First-principles data

## alpha-MgH2 (P42/mnm)
r2SCAN results
heat of formation: -0.3 eV per atom
experiment: formation enthalpy = -74 kJ/mol (298 K)

## RuPdAl2 intermetallic (P4/mmm)
r2SCAN results
heat of formation: -0.9 eV per atom

## Ge2AlTaO6 (Pmm2)
HSE06 results
remark: doubtful: it includes the strain energy of another functional's geometry
heat of formation: -2.1 eV per atom

## TiSn3C4 (titanium tin carbide) (R3m)
PET-OMat-S (machine-learned potential) results
heat of formation: 0.6 eV per atom

## Be2Si3CN4 (C2)
HSE06 results
heat of formation: -1.1 eV per atom

## V3TeI4Cl3 (Cm)
r2SCAN+U+rVV10 results
heat of formation: -0.8 eV per atom

## Sc6Ir3Ni2Pd intermetallic (Cmmm)
LDA results
remark: doubtful: it includes the strain energy of another functional's geometry
heat of formation: -0.8 eV per atom

## SrYbF5 (C2/c)
r2SCAN results
heat of formation: -4.2 eV per atom